Calculated properties

CdZnNI in No. 160 was studied in r²SCAN, where its conventional cell volume (hexagonal axes) equals 226.9 Å³ and its number of atoms in the cell equals 12.
Within r²SCAN+D4, K3SeO4H in P-43m is found to have a conventional cell volume (Z = 1) of 171.7 Å³.
TiMoC in P3m1 was studied in PBE, where its conventional cell volume equals 37.87 Å³ and its number of formula units Z equals 1.
Within r²SCAN, ZrAuCu in No. 107 is found to have a conventional cell volume (Z = 2) of 102.5 Å³.